We ran r2SCAN's bands fitted to HSE06's (with spin-orbit coupling) on BiS4Tl (space group Pcca) (temperature: 900, bands: hse06, carriers: electrons, doping: 19) and found that its SOC-included HSE06 gap of the input bands is 0.51 eV.